Calculated properties

Compound & Space group & Case & Method & Remark & Surface energy [J/m²] \\
\hline
tetragonal AuPb$_{3}$(100) surface & I$\bar{4}$2m & 9.0 Å thick film & DFT (PBEsol) & - & 0.58 \\
rhombohedral Ti$_{2}$In$_{2}$N(0001) surface & R$\bar{3}$m & - & r2SCAN meta-GGA & - & 0.80 \\
triclinic Hg$_{7}$In$_{32}$MoSe$_{24}$(001) surface & P1 & - & r2SCAN+rVV10 & perhaps lowered by a distortion & 0.41 \\
Chevrel-phase AgMo$_{6}$S$_{8}$(11$\bar{2}$0) surface & - & terminated by S over MoS & r2SCAN meta-GGA & - & 0.57 \\